| crystal | space group | method | result |
|---|---|---|---|
| FrLi(N3)2 | I-42d | r2SCAN+rVV10 | unit cell volume (32 atoms) 605.8 Å³ |
| Pd$_{5}$InBi$_{2}$ | I4/mmm, no. 139 | DFT (r2SCAN) | unit cell volume 298.4 Å³; number of atoms in the cell 16 |
| Sr$_{2}$GeSe$_{4}$ | P2$_{1}$/m, no. 11 | DFT (PBEsol) | unit cell volume 385.6 Å³; number of atoms in the cell 14; volume per atom 27.54 Å³ |
| pseudocubic Si3P4 | P-43m | DFT (r2SCAN) | unit cell volume 131.0 Å³; number of atoms in the cell 7 |
| Nb$_{5}$Ru | Cmmm, no. 65 | PET-OMAD-S (machine-learned potential) | unit cell volume (12 atoms) 201.0 Å³ |
| TlCdCl$_{2}$F | P2$_{1}$/m, no. 11 | r2SCAN+rVV10 | unit cell volume 241.7 Å³; number of formula units Z 2 |
| YRh2B2 | Fddd | DFT (r2SCAN) | unit cell volume (40 atoms) 570.0 Å³ |
| cubic BTO | Pm$\bar{3}$m, no. 221 | DFT (r2SCAN) | unit cell volume 64.40 Å³; number of formula units Z 1 |